Simulation summary

Ga6 Mg1 Zn6 (P6/mmm) / r2SCAN / principal EFG component Vzz at the Mg site 1.34 ×10²¹ V/m² / EFG asymmetry parameter η at the Mg site 0.00 / unsigned quadrupole coupling constant (QCC) of Mg 6.43 MHz / position of the highest-frequency peak in the magnesium NQR spectrum 1.93 MHz / principal EFG component Vzz at the Zn site 2.09 ×10²¹ V/m² / EFG asymmetry parameter η at the Zn site 0.77
Cu1 Ge2 Mg2 Ni1 (Ibam) / r2SCAN / principal EFG component Vzz at the Ge site -3.23 ×10²¹ V/m² / EFG asymmetry parameter η at the Ge site 0.22 / unsigned quadrupole coupling constant (QCC) of Ge 15.3 MHz / position of the highest-frequency peak in the germanium NQR spectrum 2.54 MHz
La3 Na3 Te8 Zr1 (R-3m) / r²SCAN+rVV10 / principal EFG component Vzz at the Na site 0.045 ×10²¹ V/m² / EFG asymmetry parameter η at the Na site 0.42 / unsigned quadrupole coupling constant (QCC) of Na 0.113 MHz / position of the highest-frequency peak in the sodium NQR spectrum 0.058 MHz / principal EFG component Vzz at the La site 2.60 ×10²¹ V/m² / EFG asymmetry parameter η at the La site 0.02
Pt5 Rh1 Ti2 (Pbam) / r2SCAN / principal EFG component Vzz at the Ti site 0.08 ×10²¹ V/m² / EFG asymmetry parameter η at the Ti site 0.24 / unsigned quadrupole coupling constant (QCC) of Ti 0.487 MHz / position of the highest-frequency peak in the titanium NQR spectrum 0.104 MHz / principal EFG component Vzz at the Rh site -3.47 ×10²¹ V/m²
Ca2PdGa6 (C2/m) / r2SCAN / principal EFG component Vzz at the Ca site 0.52 ×10²¹ V/m² / EFG asymmetry parameter η at the Ca site 0.88 / unsigned quadrupole coupling constant (QCC) of Ca 0.513 MHz / position of the highest-frequency peak in the calcium NQR spectrum 0.101 MHz / principal EFG component Vzz at the Pd site 1.70 ×10²¹ V/m² / EFG asymmetry parameter η at the Pd site 0.34
Li1 Mg1 O4 Sb1 (Imma) / r2SCAN / principal EFG component Vzz at the Li site 0.069 ×10²¹ V/m² / EFG asymmetry parameter η at the Li site 0.96 / unsigned quadrupole coupling constant (QCC) of Li 0.066 MHz / position of the highest-frequency peak in the lithium NQR spectrum 0.038 MHz / principal EFG component Vzz at the Mg site 1.55 ×10²¹ V/m² / EFG asymmetry parameter η at the Mg site 0.40
Ag1 Pt2 V1 (P4/mmm) / r2SCAN / principal EFG component Vzz at the V site 2.90 ×10²¹ V/m² / EFG asymmetry parameter η at the V site 0.56 / unsigned quadrupole coupling constant (QCC) of V 3.64 MHz / position of the highest-frequency peak in the vanadium NQR spectrum 0.756 MHz
sodalite-type Li4Al3Ge3O12Br / r2SCAN / principal EFG component Vzz at the O site 8.78 ×10²¹ V/m² / EFG asymmetry parameter η at the O site 0.50 / unsigned quadrupole coupling constant (QCC) of O 5.43 MHz / position of the highest-frequency peak in the oxygen NQR spectrum 1.56 MHz / principal EFG component Vzz at the Br site 0.00 ×10²¹ V/m²
In4 La3 Y4 (Immm) / r2SCAN / principal EFG component Vzz at the Y site -4.50 ×10²¹ V/m² / EFG asymmetry parameter η at the Y site 0.27
La2MgCBi (P4/mmm) / r²SCAN+rVV10 / principal EFG component Vzz at the La site -32.2 ×10²¹ V/m² / EFG asymmetry parameter η at the La site 0.00 / unsigned quadrupole coupling constant (QCC) of La 161 MHz / position of the highest-frequency peak in the lanthanum NQR spectrum 34.4 MHz / principal EFG component Vzz at the Mg site -4.85 ×10²¹ V/m² / EFG asymmetry parameter η at the Mg site 0.00
O8 P2 Tl2 Zr1 (P-3) / r2SCAN / principal EFG component Vzz at the P site -2.32 ×10²¹ V/m² / EFG asymmetry parameter η at the P site 0.00
Ba1 Pb2 S4 Sn1 (Imma) / r²SCAN+rVV10 / principal EFG component Vzz at the Ba site 1.96 ×10²¹ V/m² / EFG asymmetry parameter η at the Ba site 0.45 / unsigned quadrupole coupling constant (QCC) of Ba 11.2 MHz / position of the highest-frequency peak in the barium NQR spectrum 5.78 MHz / principal EFG component Vzz at the Sn site -0.99 ×10²¹ V/m² / EFG asymmetry parameter η at the Sn site 0.04
Ag5 Cl8 Cs1 (P-1) / r²SCAN+rVV10 / principal EFG component Vzz at the Cs site 8.44 ×10²¹ V/m² / EFG asymmetry parameter η at the Cs site 0.45 / unsigned quadrupole coupling constant (QCC) of Cs 0.700 MHz / position of the highest-frequency peak in the cesium NQR spectrum 0.147 MHz
Hg1 Mg1 O8 Se2 (C2/m) / r2SCAN / principal EFG component Vzz at the Mg site -0.98 ×10²¹ V/m² / EFG asymmetry parameter η at the Mg site 0.35 / unsigned quadrupole coupling constant (QCC) of Mg 4.72 MHz / position of the highest-frequency peak in the magnesium NQR spectrum 1.38 MHz / principal EFG component Vzz at the Se site 2.16 ×10²¹ V/m² / EFG asymmetry parameter η at the Se site 0.52
Cr1 Rh6 Zn5 (Cmmm) / r2SCAN / principal EFG component Vzz at the Cr site 0.23 ×10²¹ V/m² / EFG asymmetry parameter η at the Cr site 0.16 / unsigned quadrupole coupling constant (QCC) of Cr 0.835 MHz / position of the highest-frequency peak in the chromium NQR spectrum 0.419 MHz
C14H14Br4Hg2S2 (C2/c) / r²SCAN+rVV10 / principal EFG component Vzz at the S site -20.8 ×10²¹ V/m² / EFG asymmetry parameter η at the S site 0.69 / unsigned quadrupole coupling constant (QCC) of S 34.8 MHz / position of the highest-frequency peak in the sulfur NQR spectrum 18.7 MHz